DFT results

Compound, Symmetry, Functional, Result
Sr-Al compound Sr5Al, "P4/mmm, no. 123", r2SCAN, main component Vzz of the EFG tensor at Al -1.14 ×10²¹ V/m²; ηQ(Al) 0.00; magnitude of the Al quadrupole coupling constant 4.06 MHz; highest-frequency Al NQR line 1.22 MHz
TiFe2Co5, I4/mmm, r2SCAN, main component Vzz of the EFG tensor at Ti 0.05 ×10²¹ V/m²; ηQ(Ti) 0.00; magnitude of the Ti quadrupole coupling constant 0.303 MHz; highest-frequency Ti NQR line 0.065 MHz; main component Vzz of the EFG tensor at Fe -0.09 ×10²¹ V/m²; ηQ(Fe) 0.00
Mg-Pt-Bi compound MgPt6Bi, "P4/mmm, no. 123", r2SCAN, main component Vzz of the EFG tensor at Mg -0.13 ×10²¹ V/m²; ηQ(Mg) 0.00; magnitude of the Mg quadrupole coupling constant 0.631 MHz; highest-frequency Mg NQR line 0.189 MHz; main component Vzz of the EFG tensor at Bi 11.6 ×10²¹ V/m²; ηQ(Bi) 0.00
Rh2ErB2C, "I4/mmm, no. 139", r2SCAN, main component Vzz of the EFG tensor at Rh 12.7 ×10²¹ V/m²; ηQ(Rh) 0.00; main component Vzz of the EFG tensor at B -1.48 ×10²¹ V/m²; ηQ(B) 0.00; magnitude of the B quadrupole coupling constant 1.46 MHz; highest-frequency B NQR line 0.728 MHz
copper cadmium chloride Cu2Cd3Cl8, "C2/m, no. 12", r²SCAN+rVV10, main component Vzz of the EFG tensor at Cu 9.40 ×10²¹ V/m²; ηQ(Cu) 0.01; magnitude of the Cu quadrupole coupling constant 50.0 MHz; highest-frequency Cu NQR line 25.0 MHz
La5Ru2Ge, I4/mcm, r2SCAN, main component Vzz of the EFG tensor at Ru -4.78 ×10²¹ V/m²; ηQ(Ru) 0.23; magnitude of the Ru quadrupole coupling constant 53.2 MHz; highest-frequency Ru NQR line 15.8 MHz; main component Vzz of the EFG tensor at Ge -2.19 ×10²¹ V/m²; ηQ(Ge) 0.00
Ca-Ir-Pd-Sn compound Ca2Ir3PdSn4, "P-4m2, no. 115", r2SCAN, main component Vzz of the EFG tensor at Ca 1.26 ×10²¹ V/m²; ηQ(Ca) 0.36; magnitude of the Ca quadrupole coupling constant 1.24 MHz; highest-frequency Ca NQR line 0.262 MHz; main component Vzz of the EFG tensor at Pd 6.48 ×10²¹ V/m²; ηQ(Pd) 0.00
V-Mn compound V5Mn, "Imma, no. 74", r2SCAN, main component Vzz of the EFG tensor at Mn 2.40 ×10²¹ V/m²; ηQ(Mn) 0.04; magnitude of the Mn quadrupole coupling constant 19.2 MHz; highest-frequency Mn NQR line 5.75 MHz
Rh-Nb-In compound Rh2NbIn, "I4/mmm, no. 139", r2SCAN, main component Vzz of the EFG tensor at In 3.18 ×10²¹ V/m²; ηQ(In) 0.00; magnitude of the In quadrupole coupling constant 59.3 MHz; highest-frequency In NQR line 9.89 MHz
ZrP2Se6, "R3, no. 146", r²SCAN+rVV10, main component Vzz of the EFG tensor at Zr -4.35 ×10²¹ V/m²; ηQ(Zr) 0.00; magnitude of the Zr quadrupole coupling constant 18.5 MHz; highest-frequency Zr NQR line 5.55 MHz
NaBN2H6, "P21/c, no. 14", r2SCAN, main component Vzz of the EFG tensor at Na -2.36 ×10²¹ V/m²; ηQ(Na) 0.45; magnitude of the Na quadrupole coupling constant 5.93 MHz; highest-frequency Na NQR line 3.06 MHz; main component Vzz of the EFG tensor at B 0.31 ×10²¹ V/m²; ηQ(B) 0.33
HfNTe, "Pmmn, no. 59", r²SCAN+rVV10, main component Vzz of the EFG tensor at Hf 18.0 ×10²¹ V/m²; ηQ(Hf) 0.74; magnitude of the Hf quadrupole coupling constant 1467 MHz; highest-frequency Hf NQR line 296 MHz; main component Vzz of the EFG tensor at N 0.78 ×10²¹ V/m²; ηQ(N) 0.91
strontium bismuth oxide SrBiO3, "R-3, no. 148", r2SCAN, main component Vzz of the EFG tensor at Sr 2.65 ×10²¹ V/m²; ηQ(Sr) 0.00; magnitude of the Sr quadrupole coupling constant 19.6 MHz; highest-frequency Sr NQR line 3.26 MHz; ηQ(Bi) 0.00
magnesium hafnium niobium nitride Mg4HfNb3N8, "R-3m, no. 166", r2SCAN, main component Vzz of the EFG tensor at Hf -2.86 ×10²¹ V/m²; ηQ(Hf) 0.00; magnitude of the Hf quadrupole coupling constant 233 MHz; highest-frequency Hf NQR line 50.0 MHz; main component Vzz of the EFG tensor at Nb -2.87 ×10²¹ V/m²; ηQ(Nb) 0.57
RbPaNpO6, Imma, r2SCAN, main component Vzz of the EFG tensor at Rb 0.36 ×10²¹ V/m²; ηQ(Rb) 0.02; magnitude of the Rb quadrupole coupling constant 1.18 MHz; highest-frequency Rb NQR line 0.589 MHz
Ca-Co compound Ca2Co, "I4/mmm, no. 139", r2SCAN, main component Vzz of the EFG tensor at Ca 0.43 ×10²¹ V/m²; ηQ(Ca) 0.00; magnitude of the Ca quadrupole coupling constant 0.419 MHz; highest-frequency Ca NQR line 0.090 MHz; main component Vzz of the EFG tensor at Co 5.22 ×10²¹ V/m²; ηQ(Co) 0.00
Fr6OTe2, "P-3m1, no. 164", r²SCAN+rVV10, main component Vzz of the EFG tensor at Te -0.80 ×10²¹ V/m²; ηQ(Te) 0.00
C12H9BrN2O2S, "P-1, no. 2", r²SCAN+rVV10, main component Vzz of the EFG tensor at S 4.15 ×10²¹ V/m²; ηQ(S) 0.54; magnitude of the S quadrupole coupling constant 6.96 MHz; highest-frequency S NQR line 3.65 MHz; main component Vzz of the EFG tensor at Br 73.4 ×10²¹ V/m²; ηQ(Br) 0.09
potassium cerium scandium selenide K2CeSc2Se6, "C2/m, no. 12", r²SCAN+rVV10, main component Vzz of the EFG tensor at K -1.64 ×10²¹ V/m²; ηQ(K) 0.07; magnitude of the K quadrupole coupling constant 2.40 MHz; highest-frequency K NQR line 1.20 MHz; main component Vzz of the EFG tensor at Ce 5.26 ×10²¹ V/m²; ηQ(Ce) 0.02
Pt6InGe, P4/mmm, r2SCAN, main component Vzz of the EFG tensor at In 1.66 ×10²¹ V/m²; ηQ(In) 0.00; magnitude of the In quadrupole coupling constant 30.9 MHz; highest-frequency In NQR line 5.16 MHz; main component Vzz of the EFG tensor at Ge -1.20 ×10²¹ V/m²; ηQ(Ge) 0.00
La8Au2In, C2/m, r2SCAN, main component Vzz of the EFG tensor at In -6.12 ×10²¹ V/m²; ηQ(In) 0.28; magnitude of the In quadrupole coupling constant 114 MHz; highest-frequency In NQR line 18.9 MHz
MnGeON, P4/nmm, r²SCAN+rVV10, main component Vzz of the EFG tensor at Mn 8.87 ×10²¹ V/m²; ηQ(Mn) 0.00; magnitude of the Mn quadrupole coupling constant 70.7 MHz; highest-frequency Mn NQR line 21.2 MHz; main component Vzz of the EFG tensor at Ge -10.2 ×10²¹ V/m²; ηQ(Ge) 0.00
cesium yttrium protactinium sulfide Cs4Y3PaS8, "R-3m, no. 166", r²SCAN+rVV10, main component Vzz of the EFG tensor at Y 2.34 ×10²¹ V/m²; ηQ(Y) 0.54
titanium tungsten germanide Ti2WGe6, "C222, no. 21", r2SCAN, main component Vzz of the EFG tensor at Ti 1.48 ×10²¹ V/m²; ηQ(Ti) 0.38; magnitude of the Ti quadrupole coupling constant 8.84 MHz; highest-frequency Ti NQR line 1.87 MHz; main component Vzz of the EFG tensor at W -5.59 ×10²¹ V/m²; ηQ(W) 0.68
Ti-Fe-Pt compound TiFe2Pt9, "P4/mmm, no. 123", r2SCAN, main component Vzz of the EFG tensor at Ti -0.26 ×10²¹ V/m²; ηQ(Ti) 0.02; magnitude of the Ti quadrupole coupling constant 1.58 MHz; highest-frequency Ti NQR line 0.339 MHz
Sr5In4Al, P4/mmm, r2SCAN, main component Vzz of the EFG tensor at Al 0.29 ×10²¹ V/m²; ηQ(Al) 0.00; magnitude of the Al quadrupole coupling constant 1.03 MHz; highest-frequency Al NQR line 0.310 MHz
ZrTi5Zn4, P4/mmm, r2SCAN, main component Vzz of the EFG tensor at Zr -3.23 ×10²¹ V/m²; ηQ(Zr) 0.00; magnitude of the Zr quadrupole coupling constant 13.7 MHz; highest-frequency Zr NQR line 4.12 MHz
CaTe3O8, C2/c, r2SCAN, main component Vzz of the EFG tensor at Ca 1.77 ×10²¹ V/m²; ηQ(Ca) 0.60; magnitude of the Ca quadrupole coupling constant 1.74 MHz; highest-frequency Ca NQR line 0.359 MHz
Ni-Pd compound Ni5Pd, "Cmmm, no. 65", r2SCAN, main component Vzz of the EFG tensor at Pd -0.40 ×10²¹ V/m²; ηQ(Pd) 0.24; magnitude of the Pd quadrupole coupling constant 6.36 MHz; highest-frequency Pd NQR line 1.89 MHz
Nb3BrCl7, Cm, r²SCAN+rVV10, main component Vzz of the EFG tensor at Br 9.69 ×10²¹ V/m²; ηQ(Br) 0.00; magnitude of the Br quadrupole coupling constant 72.3 MHz; highest-frequency Br NQR line 36.2 MHz
Ca-Sc-In compound CaScIn2, "P4/mmm, no. 123", r2SCAN, main component Vzz of the EFG tensor at Sc -1.03 ×10²¹ V/m²; ηQ(Sc) 0.00; magnitude of the Sc quadrupole coupling constant 5.48 MHz; highest-frequency Sc NQR line 1.17 MHz; main component Vzz of the EFG tensor at Ca -0.20 ×10²¹ V/m²; ηQ(Ca) 0.00
potassium copper chromium selenide K2CuCrSe4, "Fddd, no. 70", r²SCAN+rVV10, main component Vzz of the EFG tensor at Se -9.77 ×10²¹ V/m²; ηQ(Se) 0.28